DFT results

According to HSE06, a Si dopant on a Hf site adjacent to a La dopant on a Hf site in ordered Hf0.5Zr0.5O2 (Pc) (alloy in an ordered configuration) (remark: the host may rearrange around La_Hf–Si_Hf(+2); shallow levels aren't counted) has a highest stable charge state of 2 e.
According to r²SCAN+rVV10, the monoclinic FeTaTe3 (101) surface (P2_1/m) (outermost layer Te, subsurface Te and Ta) has a surface energy of 0.41 J/m².
At the optB88-vdW level, monoclinic Ba2ZnCd3Al2Si2 (C2) (remark: doubtful: it includes the strain energy of another functional's geometry) shows a ΔEf of -0.31 eV atom⁻¹.
According to r²SCAN+SOC, tetragonal Rh2FeSi (I4/mmm) has a magnetocrystalline anisotropy energy per unit volume of -1.78 MJ/m³, an E_MAE of -0.57 meV per magnetic atom and a spin magnetization μ₀M of 0.92 T.
According to r²SCAN, nine-layer rhombohedral BaRuO3 has a maximum sphere-projected spin moment of 0.98 μ_B.
At the r²SCAN level, the (0001) surface of Zr5Pb3O (P63/mcm) (ending in half a plane of Zr2O over Zr3Pb3) shows a work function Φ of 3.31 eV.
At the HSE06 level, Rb2Ca2Si3O9 (Pc) shows an optical permittivity ε_opt of 2.42, a refractive index n of 1.56, a birefringence δ of 0.011, a sub-bandgap reflectance of 0.047 and an electronic polarizability of 19.9 Å³ per formula unit.
According to r²SCAN+rVV10, monoclinic Rb2Ag2CaBr6 (C2/m) has an electron effective mass at 5° from the normal to the ab plane of 0.51 m0 and an effective electron mass m*e (⊥ to that direction) of 0.37 m0.